crystal; space group; system; method; calculated band gap [eV]
In2AlGaN4; Pm, monoclinic; superlattice with 2/2 periodicity; HSE06@PBE; 2.0
Li3Sb(BO3)2; P21/c, monoclinic; -; GW (G₀W₀@r2SCAN); 4.5